Computed values

Crystal  Symmetry  Theory  Drude plasma frequency [eV]  Fermi velocity v<sub>F</sub> (rms) [×10⁵ m/s]  Figure of merit ρ<sub>0λ</sub> [×10⁻¹⁶ Ω m²]  Smallest intraband plasma frequency [eV]  Plasma frequency along the direction where it is highest [eV]  Product of bulk resistivity and mean free path (ρ<sub>0λ</sub>) along the optimal axis [×10⁻¹⁶ Ω m²]
Ca<sub>5</sub>Ag<sub>3</sub>  I4/mcm  DFT-r2SCAN  3.18  4.25  22.1  3.05  3.25  21.0
CoNiGa2  P4/mmm  DFT-r2SCAN  6.28  8.15  10.5  6.26  6.33  10.3
EuAuSb  P6<sub>3</sub>/mmc  r2SCAN+rVV10  1.53  4.45  108  0.68  1.81  80.8
Ni<sub>2</sub>CuZn  P4/mmm  DFT-r2SCAN  5.63  4.90  8.21  5.48  5.92  7.73
NbV<sub>4</sub>W<sub>3</sub>  Pmmm  DFT-r2SCAN  6.54  4.74  6.12  5.68  7.50  4.68
Ba<sub>3</sub>LaZn<sub>4</sub>  P4/mmm  DFT-r2SCAN  3.77  5.31  19.0  2.73  4.20  15.4
TaCo3B2  P6/mmm  DFT-r2SCAN  5.11  4.57  9.06  3.04  7.73  4.12
Na<sub>3</sub>NiMn<sub>3</sub>S<sub>8</sub>  R-3m  DFT-r2SCAN  1.92  2.64  39.3  0.92  2.26  29.4
ScCr2Te4  C2/m  r2SCAN+rVV10  1.68  2.83  53.1  1.50  1.81  45.4
Mg<sub>5</sub>AuGa<sub>4</sub>  P4/mmm  DFT-r2SCAN  8.86  13.3  8.76  8.40  9.08  8.37
PtZnGa  P4/nmm  DFT-r2SCAN  7.69  10.4  9.08  7.14  7.95  8.44
Sc<sub>3</sub>Pt<sub>2</sub>Ga  P4/mmm  DFT-r2SCAN  4.88  6.03  13.3  3.48  5.45  10.8
Ni4Cu2Al  P21/m  DFT-r2SCAN  3.07  2.25  13.6  2.95  3.25  12.1
Sr<sub>6</sub>Au<sub>5</sub>Sn  Immm  DFT-r2SCAN  3.63  5.12  20.6  3.28  3.92  17.8
Ca<sub>3</sub>Au<sub>14</sub>Bi  P3m1  DFT-r2SCAN  2.65  4.44  35.8  2.26  2.82  32.7
Mn<sub>2</sub>RuPt<sub>9</sub>  P4/mmm  DFT-r2SCAN  5.09  4.73  10.4  4.32  5.44  9.22